Crystal  Symmetry  Case  Theory  Remark  Result
Ni₂Ga₃ on an AlGaN₂(10-10) substrate  -  -  r²SCAN with HSE06 band edges  this method failed its lab check  electron barrier 2.03 eV; hole barrier 2.16 eV
MgRh₂Ir  Cmmm  -  r²SCAN  -  volume 14.2 Å³ per atom
Y₂MgSn  P4/mmm  -  r²SCAN  -  resistivity times mean free path along worst axis 28.3 ×10⁻¹⁶ Ω m²
Mg8Ag  I4/mmm  -  r²SCAN  -  states at the Fermi level 0.38 per eV per atom
CaAlPO  Pmc2₁  -  HSE  -  calculated least direct gap 3.21 eV; calculated band gap with spin-orbit coupling 2.93 eV
Rb₂NpSe₃  C2/m  -  r²SCAN+rVV10  -  electron density of states mass 12 m_e; effective density of conduction states at 300 K 1e+21 per cm³; distance to the next conduction band of its spin 0.03 eV; hole mass 5.2 m_e; hole density of states mass 6.2 m_e; effective density of valence states at 300 K 3.9e+20 per cm³
InGa₅P₃As₃  P3m1  Zn on the In site, 1/4 substitution  r²SCAN  -  substitution energy -0.04 eV
MgTi2C  R-3m  (11-20) surface, 9.2 Å film  TM  doubtful: it includes the strain energy of another functional's geometry  surface energy 2.45 J/m²
KIrIn3  Pm-3m  193Ir Mössbauer spectrum  r²SCAN  -  isomer shift against Ir metal (Ir) -0.34 mm/s; quadrupole splitting (Ir) 0.00 mm/s
Na₂HgSiS₃Se  Cm  -  GGA-PBEsol  -  lowest optical phonon at the zone centre (negative if imaginary) 47.41 cm⁻¹; mean electronic relative permittivity 5.805; long-wavelength refractive index (mean over directions) 2.409
CaNi₃Ga₂  P6/mmm  -  r²SCAN  -  resistivity at 300 K 11.0 μΩ cm
HgBr2  P-3m1  electrons  HSE06 with spin–orbit coupling  -  Seebeck coefficient at 600 K (doping 1e+18 per cm³) -411 μV/K; Seebeck coefficient at 600 K (doping 1e+19 per cm³) -220 μV/K; Seebeck coefficient at 600 K (doping 1e+20 per cm³) -75 μV/K